{"formula": "rhombohedral CH6BF4N3", "sg": "R3m", "case": "external pressure of 6 GPa", "xc": "HSE06+BSE", "EB of the lowest-lying direct exciton [eV]": 1.711, "spectral position of the lowest-energy bright exciton [eV]": 5.693, "589 nm refractive index with excitonic contributions included": 1.622}
{"formula": "orthorhombic LaIrZn2", "sg": "Cmcm", "xc": "r2SCAN", "V/N [Å³/atom]": 19.8}